Calculations on TmYAg2Te4 (Cmm2) with r2SCAN+rVV10 yield a unit-cell volume of 461.0 Å³ and a number of atoms in the cell of 16.
With r²SCAN, we obtain for IrNi3Pd2 (Amm2) a conventional cell volume of 156.2 Å³ and a number of formula units Z of 2.